Crystal & Symmetry & Case & Method & Result \\
\hline
CsInBiH & P3m1 & - & r2SCAN+rVV10 & calculated minimum direct band gap 0.27 eV; calculated band gap in the presence of spin-orbit coupling 0.00 eV \\
Ni3In & Pm-3m & spins ferromagnetic & DFT-PBEsol & net magnetization 0.2 μB/atom \\
CuZn7 & P-6m2 & - & DFT-r2SCAN & bare conduction-electron plasma energy E_p 7.86 eV; lowest plasmon energy 13.44 eV; quasi-static Q_LSPR (−ε_1/ε_2) at 633 nm 0.10; solar absorptance of an opaque sample 27 %; fraction of daylight transmitted by a 10-nm-thick film 7 %; width of the photon-energy range with hyperbolic dispersion 0.00 eV \\
CsMg(NH)(NH2) & Pnma & - & r2SCAN shifted to the HSE06 gap & n_a(589 nm) 1.78; refractive index at 589 nm for light polarized along b 1.79; refractive index along the c axis at 589 nm 1.84 \\